Simulation summary

Cu2ZnSnS4 [Pmn21], temperature: 300, bands: hse06, doping: 19; Boltzmann transport with scattering in proportion to the density of states (r²SCAN's bands fitted to HSE06's, with spin-orbit coupling); n-type Seebeck coefficient S (10¹⁹ cm⁻³, 300 K, DOS-proportional scattering) -71 μV/K; thermopower at 300 K for 10¹⁹ cm⁻³ hole doping with a scattering rate proportional to the density of states 232 μV/K